DFT results

With vdW-DF-cx, we obtain for BaLa2Ir in R-3m a formation enthalpy of -0.33 eV per atom.

Calculations on InNbO4 in P2/c (+1.5% [100]/[010] shear strain) with hybrid DFT (HSE06) yield a lowest zone-centre optic mode frequency (negative when imaginary) of 118.5 1/cm.